First-principles data

According to r2SCAN+SOC, MnNi6Ge [P4/mmm] has a magnetic anisotropy energy density of -0.35 MJ/m³, a magnetocrystalline anisotropy (MCA) of -0.028 meV per magnetic atom and a spin magnetisation of 0.85 T.

According to r2SCAN+SOC, tetragonal AgFeGa<sub>2</sub>Rh<sub>4</sub> [P4/mmm, No. 123] has a magnetic anisotropy energy density of -0.97 MJ/m³, a magnetocrystalline anisotropy (MCA) of -0.68 meV per magnetic atom and a spin magnetisation of 0.50 T.

At the r2SCAN+SOC level, orthorhombic Co<sub>13</sub>Ga<sub>3</sub> [Amm2, No. 38] shows a magnetic anisotropy energy density of 0.13 MJ/m³, a magnetocrystalline anisotropy (MCA) of 0.011 meV per magnetic atom, a magnetic hardness parameter √(K/(μ₀M_s²)) of 0.29 and a spin magnetisation of 1.38 T.

According to r2SCAN+SOC, tetragonal CoNi<sub>3</sub> [I4/mmm, No. 139] has a magnetic anisotropy energy density of 0.69 MJ/m³, a magnetocrystalline anisotropy (MCA) of 0.045 meV per magnetic atom, an anisotropy field of 1.6 T, a magnetic hardness parameter √(K/(μ₀M_s²)) of 0.85, a BH_max limit of 236 kJ/m³ and a spin magnetisation of 1.09 T. As measured, Co0.25Ni0.75 (alloy, Fm-3m) has a saturation moment per atom of 0.89 μB.

According to r2SCAN+SOC, orthorhombic Co<sub>14</sub>GeNi [Amm2, No. 38] has a magnetic anisotropy energy density of 0.13 MJ/m³, a magnetocrystalline anisotropy (MCA) of 0.0095 meV per magnetic atom, a magnetic hardness parameter √(K/(μ₀M_s²)) of 0.24, a BH_max limit of 234 kJ/m³ and a spin magnetisation of 1.69 T.

At the r2SCAN+SOC level, tetragonal Pt<sub>9</sub>Rh<sub>2</sub>Ru [P4/mmm, No. 123] shows a magnetic anisotropy energy density of 0.56 MJ/m³ and a magnetocrystalline anisotropy (MCA) of 0.63 meV per magnetic atom.

At the r2SCAN+SOC level, orthorhombic dicobalt germanide (Co<sub>2</sub>Ge) [Pnma, No. 62] shows a magnetic anisotropy energy density of 0.36 MJ/m³, a magnetocrystalline anisotropy (MCA) of 0.038 meV per magnetic atom, an anisotropy field of 1.5 T, a magnetic hardness parameter √(K/(μ₀M_s²)) of 1.15, a BH_max limit of 69 kJ/m³ and a spin magnetisation of 0.59 T.

At the r2SCAN+SOC level, hexagonal Co<sub>12</sub>Lu<sub>2</sub>P<sub>7</sub> [P-6, No. 174] shows a magnetic anisotropy energy density of 0.14 MJ/m³, a magnetocrystalline anisotropy (MCA) of 0.035 meV per magnetic atom, an anisotropy field of 1.2 T, a magnetic hardness parameter √(K/(μ₀M_s²)) of 1.38, a BH_max limit of 18 kJ/m³ and a spin magnetisation of 0.30 T. As measured, Co12Lu2P7 (P-6) has a saturation moment per atom of 0.19 μB.

At the r2SCAN+SOC level, orthorhombic CoPt<sub>2</sub> [Immm, No. 71] shows a magnetic anisotropy energy density of 4.71 MJ/m³, a magnetic hardness parameter √(K/(μ₀M_s²)) of 3.15, a BH_max limit of 119 kJ/m³ and a spin magnetisation of 0.77 T.

At the r2SCAN+SOC level, tetragonal BaLaMgO<sub>6</sub>Ru [I-4, No. 82] shows a magnetic anisotropy energy density of 0.11 MJ/m³ and a magnetocrystalline anisotropy (MCA) of 0.083 meV per magnetic atom.

According to r2SCAN+SOC, orthorhombic Fe<sub>6</sub>NbTi<sub>5</sub> [Immm, No. 71] has a magnetic anisotropy energy density of 0.024 MJ/m³, a magnetocrystalline anisotropy (MCA) of 0.0041 meV per magnetic atom, an anisotropy field of 0.24 T, a magnetic hardness parameter √(K/(μ₀M_s²)) of 0.70, a BH_max limit of 12 kJ/m³ and a spin magnetisation of 0.25 T.

According to r2SCAN+SOC, TiNi4Rh [P6/mmm] has a magnetic anisotropy energy density of 0.13 MJ/m³, a magnetocrystalline anisotropy (MCA) of 0.014 meV per magnetic atom and a spin magnetisation of 0.25 T.

At the r2SCAN+SOC level, Mn2(HPO3)F2 [Pnma] shows a magnetic anisotropy energy density of 0.14 MJ/m³ and a magnetocrystalline anisotropy (MCA) of 0.046 meV per magnetic atom.

At the r2SCAN+SOC level, monoclinic Fe<sub>2</sub>O<sub>5</sub>Rb<sub>4</sub> [C2/c, No. 15] shows a magnetic anisotropy energy density of 0.061 MJ/m³ and a magnetocrystalline anisotropy (MCA) of 0.042 meV per magnetic atom.

At the r2SCAN+SOC level, tetragonal MnO<sub>6</sub>Sn<sub>2</sub> [P4<sub>2</sub>/mnm, No. 136] shows a magnetic anisotropy energy density of -0.14 MJ/m³, a magnetocrystalline anisotropy (MCA) of -0.088 meV per magnetic atom and a spin magnetisation of 0.35 T.

According to r2SCAN+SOC, tetragonal CrIr<sub>6</sub>Ni [P4/mmm, No. 123] has a magnetic anisotropy energy density of -2.08 MJ/m³, a magnetocrystalline anisotropy (MCA) of -0.71 meV per magnetic atom and a spin magnetisation of 0.09 T.